CsK6NaGe6Si2 [No. 205] / r²SCAN / unit cell volume 2111 Å³ / number of formula units Z 4 / volume per atom 32.99 Å³